Simulation summary

According to r2SCAN+U, LiYbFeF6 (space group P-1) has a formation energy from the elements of -3.38 eV atom⁻¹.